DFT results

| Crystal | Method | Volume of the unit cell [Å³] | Number of atoms in the cell | Volume per atom [Å³] |
|---|---|---|---|---|
| β-TiCu3 | EAM (force field) | 106.1 | 8 | 13.27 |